Calculated properties

SevenNet-0 (machine-learned potential) predicts that Nb2CN (space group Cmc21) has a unit cell volume (Z = 4) of 184.2 Å³.
r2SCAN meta-GGA gives the Ir-Bi compound IrBi2 (space group P21/c) a unit cell volume of 300.6 Å³ and a number of formula units Z of 4.
r2SCAN meta-GGA predicts that TaMn2B4 (tantalum manganese boride) (space group Immm) has a unit cell volume of 123.3 Å³ and a number of formula units Z of 2.
r2SCAN meta-GGA gives the Fe-Au compound FeAu4 (space group I4/mmm) a unit cell volume of 166.0 Å³, a number of formula units Z of 2 and a volume per atom of 16.60 Å³.
r2SCAN meta-GGA gives KBa5Ni6O18 (potassium barium nickel oxide) (space group P-62m) a unit cell volume (30 atoms) of 396.9 Å³ and a volume per atom of 13.23 Å³.
r2SCAN meta-GGA predicts that K2BaBiH (potassium barium bismuth hydride) (space group P4/mmm) has a unit cell volume of 162.5 Å³ and a number of formula units Z of 1.
HSE06+D3(BJ) gives AlSbSiS (space group P3m1) a unit cell volume of 96.16 Å³ and a number of atoms in the cell of 4.
DFT (PBEsol) predicts that NiSi (nickel silicide) (space group Pmmn) has a unit cell volume (4 atoms) of 45.45 Å³ and a volume per atom of 11.36 Å³.
r2SCANh gives Y3Sc2Al3O12 garnet a unit cell volume (160 atoms) of 1866 Å³.
MS-PBEl predicts that BaMg2AgSi (barium magnesium silver silicide) (space group Fmm2) has a unit cell volume (20 atoms) of 510.1 Å³ and a volume per atom of 25.51 Å³.
r2SCAN meta-GGA predicts that Cs4I2O9 (space group P63/mmc) has a unit cell volume of 630.0 Å³ and a number of atoms in the cell of 30.
r2SCAN meta-GGA predicts that the Zr-Ru-Au compound Zr2RuAu (space group P4/mmm) has a unit cell volume of 74.60 Å³ and a number of formula units Z of 1.
r2SCANh predicts that cubic TiS2 has a unit cell volume (48 atoms) of 943.7 Å³.
r2SCAN meta-GGA predicts that ScMoF6 (scandium molybdenum fluoride) (space group Fm-3m) has a unit cell volume of 534.7 Å³ and a number of formula units Z of 4.
DFT (PBE) gives the Ba-Sr-Pt compound BaSrPt10 (space group P6/mmm) a unit cell volume (12 atoms) of 232.9 Å³.
DFT (PBEsol) gives zircon-type DyVO4 a unit cell volume of 317.0 Å³ and a number of formula units Z of 4.
r2SCAN meta-GGA gives Ti4Ni4GeSi3 (space group Pm) a unit cell volume of 158.0 Å³, a number of formula units Z of 1 and a volume per atom of 13.16 Å³.
r2SCAN meta-GGA predicts that Mg3HfO5 (magnesium hafnium oxide) (space group P-1) has a unit cell volume (Z = 8) of 751.7 Å³.
LAK predicts that the V-Mn-Al compound VMnAl (space group I4mm) has a unit cell volume (Z = 2) of 78.03 Å³.
DFT (PBEsol) gives Sn4Ge6SiC (space group Cm) a unit cell volume (24 atoms) of 570.9 Å³.
CHGNet 0.3.0 (machine-learned potential) gives SrC2-I a unit cell volume of 115.5 Å³ and a number of formula units Z of 2.
r2SCAN+rVV10 gives AgHg2InS4 (silver mercury indium sulfide) (space group Cm) a unit cell volume (Z = 2) of 398.6 Å³.
DFT (PBE) predicts that NbMoC2 (niobium molybdenum carbide) (space group R-3m) has a unit cell volume (hexagonal axes) of 129.8 Å³ and a number of atoms in the cell of 12.
r2SCAN+U gives LiNiTe2O8 (space group P-1) a unit cell volume (Z = 1) of 128.9 Å³ and a volume per atom of 10.74 Å³.